Simulation summary

| Formula | Space group | Case | Theory | Remark | Result |
|---|---|---|---|---|---|
| hexagonal NbRuAs | No. 189 | - | r2SCAN | - | plasma frequency 1.90 eV; Fermi-surface rms average of v_F 1.69 ×10⁵ m/s; figure of merit ρ_0λ 26.9 ×10⁻¹⁶ Ω m²; lowest free-carrier plasma energy 1.77 eV; highest plasma frequency ω_p in any direction 2.14 eV; ρλ product along the best axis 24.1 ×10⁻¹⁶ Ω m² |
| CuSO4 | P-42c | - | r²SCAN+U | - | NN S–O separation 1.49 Å; NN Cu–O separation 1.96 Å |
| TlIn2PuI6 | R3 | - | r²SCAN+rVV10 shifted to the HSE06 gap | - | ordinary index n_o at 589 nm (E ⊥ c) 2.39; n_c(589 nm) 2.26 |
| monoclinic RbZn(HSeO3)2Cl | No. 13 | native chlorine interstitial | r²SCAN with HSE06 band edges | further charges may be stable | emission FWHM at 300 K for electron capture in charge state 0 0.78 eV |